Crystal; Space group; Theory; Remark; Result
tetragonal GdRuSn; P4/nmm; r2SCAN; -; total magnetization 0.00 μB per formula unit
orthorhombic LuCoZnGa4; Cmmm; r2SCAN; -; magnetic moment per formula unit 0.00 μB
NdNiO3; Pnma; r²SCAN+U; 4f moments left out; net moment per formula unit 1.0 μB
Li2Ga2TaVS8; C2/m; PBEsol; another spin order may be lower; net moment 1.98 μB/formula unit
rhombohedral Na4CeY3S8; R-3m; r2SCAN; -; M_tot per f.u. 1.00 Bohr magnetons
monoclinic Lu2Zr3O9; C2; r2SCAN; -; total spin moment 0.00 μB/formula unit
monoclinic Lu2ZrSeS4; Cm; r2SCAN; -; total spin moment 0.00 μB per formula unit
orthorhombic Cu2MgSiS4; Pmn2_1; HSE06; -; magnetic moment 0.00 μB per formula unit
tetragonal Mo4CoPtNi2; P4/mmm; r2SCAN; another spin order may be lower; net magnetic moment 1.79 μB/formula unit
trigonal La2Al7; P-3m1; r2SCAN; -; total spin moment per formula unit 0.00 μB
monoclinic Mg7Zn2Te3O18; C2/c; r2SCAN; -; magnetic moment 0.00 μB/formula unit
ilmenite-type cobalt titanium trioxide; -; PBE; other calculations of this phase find no net moment; net moment per formula unit 3.0 μB
orthorhombic FeAs2O; Pmc2_1; r²SCAN+D3(BJ); -; magnetic moment per formula unit 0.00 μB
tetragonal Gd2Pt5S8; P-4m2; r2SCAN; -; net moment per formula unit 0.00 μB
hafnon (hafnium(IV) silicate); -; HSE06; -; magnetic moment 0.00 μB per formula unit
monoclinic Fe5Pt3Ni4; Pm; LDA; another spin order may be lower; net moment 16.12 μB/formula unit
rhombohedral TlAg3S2; R-3m; HSE06; -; total magnetic moment per formula unit 0.00 μB
hexagonal HfIrGe; P-62m; PBEsol; -; total magnetic moment per formula unit 0.00 μB
Sr7CrZr8(BO3)16; P-1; r²SCAN0; the magnetic order is undecided; total magnetic moment 4.0 μB/formula unit
Ca3Ga3TaSi2O14; P321; r2SCAN; -; total spin moment per formula unit 0.00 μB
Ba3In2P4; C2/c; r²SCAN+rVV10; -; total magnetic moment 0.00 μB/formula unit
tetragonal InAlF4; P4/mbm; r2SCAN; -; magnetic moment 0.00 μB/formula unit
Nb2MnFeSi2; Pmc21; r2SCAN; -; total magnetic moment 0.00 μB/formula unit
monoclinic Cr4O5(OH)3; Cm; r²SCAN+U; -; magnetic moment per formula unit 11.00 μB